First-principles data

We ran r2SCAN meta-GGA on ruthenium carbide (space group P-6m2) (no spin) and found that its density is 9.58 g/cm³, its cohesive energy is 6.34 eV/atom and its states at Fermi level is 0.591 per eV per atom. When Pt₃Ca₂Sb₄ (space group I4/mmm) is calculated with r2SCAN meta-GGA, the density is 9.07 g/cm³, the energy above competing phases is 128 meV/atom, the cohesive energy is 4.26 eV/atom and the states at Fermi level is 0.40 per eV per atom. We ran r2SCAN meta-GGA on Ga₃Co₂Ti₃ (space group P4/mmm) and found that its density is 6.94 g/cm³, its energy above competing phases is 71 meV/atom, its cohesive energy is 4.45 eV/atom and its states at Fermi level is 0.31 per eV per atom. We ran r2SCAN meta-GGA on Y4Mg3In (space group R-3m) and found that its density is 4.14 g/cm³, its energy above competing phases is -1 meV/atom, its cohesive energy is 3.27 eV/atom and its states at Fermi level is 0.92 per eV per atom. When GaAu₂Mg₂ (space group Fdd2) is calculated with r2SCAN meta-GGA, the density is 9.201 g/cm³, the mean distance to the nearest neighbour is 2.681 Å, the lattice constant a is 9.570 Å, the lattice constant b is 14.21 Å, the lattice constant c is 5.440 Å and the shortest distance from Au to another atom is 2.582 Å. We ran rev-vdW-DF2 on SbTeCl (space group P6₃mc) and found that its density is 5.058 g/cm³, its mean distance to the nearest neighbour is 2.947 Å, its lattice constant a is 4.157 Å, its lattice constant c is 12.50 Å and its mean distance from the Sb site to its 6 nearest neighbours is 2.952 Å. When In₆Ni₃La (space group Pmmn) is calculated with r2SCAN meta-GGA, the density is 8.29 g/cm³, the energy above competing phases is 13 meV/atom, the cohesive energy is 3.59 eV/atom and the states at Fermi level is 0.42 per eV per atom. When Pt₁₀Pd₅Zr₄Sc (space group P4/m) is calculated with revTPSS, the density is 15.21 g/cm³ and the states at Fermi level is 0.11 per eV per atom. We ran r2SCAN meta-GGA on Pt₃V₂ (space group I4/mmm) and found that its density is 15.99 g/cm³, its mean distance to the nearest neighbour is 2.655 Å, its lattice constant a is 2.710 Å, its lattice constant c is 19.42 Å and its mean distance from the Pt site to its 12 nearest neighbours is 2.746 Å. We ran r2SCAN meta-GGA on amorphous Co69B18Zr13 (remark: a learned potential made the glass) and found that its density is 8.03 g/cm³. When glassy In₀.₆Zn₀.₃₃Al₀.₀₇O₁.₃₃₅ is calculated with r²SCAN+rVV10 (remark: a learned potential made the glass), the density is 6.241 g/cm³, the Young's modulus is 100.682 GPa, the mean coordination of the cations is 5.028, the mean bond length is 2.085 Å and the formation energy is -1.803 eV/atom. We ran r2SCAN meta-GGA on magnesium oxalate (space group P2₁/c) and found that its density is 2.64 g/cm³, its energy above competing phases is 95 meV/atom and its cohesive energy is 5.82 eV/atom. When TaBe₃N₃ (space group P6₃/mmc) is calculated with r2SCAN meta-GGA, the density is 7.52 g/cm³, the energy above competing phases is 174 meV/atom and the cohesive energy is 5.90 eV/atom. When urea (CH4ON2) (space group P-421m) is calculated with r²SCAN+rVV10, the density is 1.43 g/cm³, the energy above competing phases is 2 meV/atom and the cohesive energy is 4.26 eV/atom. When SnGe₃S₄ (space group Pm) is calculated with r²SCAN+rVV10, the density is 4.404 g/cm³, the mean distance to the nearest neighbour is 2.452 Å, the lattice constant a is 4.432 Å, the lattice constant b is 3.694 Å, the lattice constant c is 10.71 Å and the β of the conventional cell is 90.09 °. When antiperovskite ZnCo₃C is calculated with r2SCAN meta-GGA, the density is 8.19 g/cm³. When Ni₆CrGe (space group P4/mmm) is calculated with DFT (PBEsol), the density is 9.171 g/cm³, the mean distance to the nearest neighbour is 2.462 Å, the lattice constant a is 3.506 Å, the lattice constant c is 7.024 Å and the mean distance from the Ge site to its 12 nearest neighbours is 2.497 Å. When Fe₆ZrGe₄Si₂ (space group P6/mmm) is calculated with DFT (PBEsol) (remark: doubtful), the density is 7.739 g/cm³, the mean distance to the nearest neighbour is 2.442 Å, the lattice constant a is 4.929 Å, the lattice constant c is 7.882 Å and the mean distance from the Zr site to its 20 nearest neighbours is 2.996 Å. We ran HSE06+D3 on SnLaO (space group P4/nmm) and found that its density is 6.82 g/cm³ and its energy above competing phases is -10 meV/atom. When Sc₄B (space group Cmcm) is calculated with r2SCAN meta-GGA, the density is 3.06 g/cm³, the energy above competing phases is 165 meV/atom, the cohesive energy is 4.57 eV/atom and the states at Fermi level is 0.51 per eV per atom. We ran r2SCAN meta-GGA on SnAgYSb (space group P4/nmm) and found that its density is 7.46 g/cm³, its energy above competing phases is 101 meV/atom, its cohesive energy is 3.80 eV/atom and its states at Fermi level is 0.43 per eV per atom. We ran r2SCAN meta-GGA on Y3HfN4 (space group Cmmm) and found that its density is 7.60 g/cm³, its energy above competing phases is 10 meV/atom, its cohesive energy is 6.70 eV/atom and its states at Fermi level is 0.14 per eV per atom. When Mn₆Cu₂LiTe₉ (space group Imm2) is calculated with r2SCAN meta-GGA, the density is 5.04 g/cm³, the energy above competing phases is 71 meV/atom, the cohesive energy is 3.19 eV/atom and the states at Fermi level is 0.36 per eV per atom. When glassy As₂₇Ge₂₈S₁₉Te₂₆ is calculated with r²SCAN+rVV10 (remark: a learned potential made the glass), the density is 4.62 g/cm³. When amorphous Ge18S57.4Se24.6 is calculated with a learned potential, the density is 2.787 g/cm³, the number density is 32.967 atoms/nm³ and the mean coordination is 2.364. We ran r²SCAN+rVV10 on amorphous Sb35Ge26Se39 (remark: a learned potential made the glass) and found that its density is 5.27 g/cm³. When GaBN2 (space group P-4m2) is calculated with r2SCAN meta-GGA, the density is 5.348 g/cm³, the mean distance to the nearest neighbour is 1.708 Å, the lattice constant a is 2.824 Å, the lattice constant c is 4.227 Å and the mean distance from the N site to its 4 nearest neighbours is 1.772 Å. We ran r2SCAN meta-GGA on V₅TaC₃ (space group C2/m) and found that its density is 7.52 g/cm³. When Ta₃ErC₄ (space group Cmmm) is calculated with r2SCAN meta-GGA, the density is 13.25 g/cm³, the energy above competing phases is 3 meV/atom and the states at Fermi level is 0.27 per eV per atom. We ran r²SCAN+rVV10 on glassy Sn₀.₅₅Zn₀.₃₄Ga₀.₁₁O₁.₆₀₅ (remark: a learned potential made the glass) and found that its density is 6.224 g/cm³, its Young's modulus is 124.245 GPa, its mean coordination of the cations is 5.276, its mean bond length is 2.035 Å and its formation energy is -1.739 eV/atom. When Gd₃La (space group P6₃/mmc) is calculated with r2SCAN meta-GGA, the density is 7.17 g/cm³, the energy above competing phases is 19 meV/atom, the cohesive energy is 3.99 eV/atom and the states at Fermi level is 0.66 per eV per atom. We ran r²SCAN+rVV10 on glassy Al₀.₆₁Li₀.₂Sr₀.₁₉O₁.₂₀₅ (remark: a learned potential made the glass) and found that its density is 3.24 g/cm³.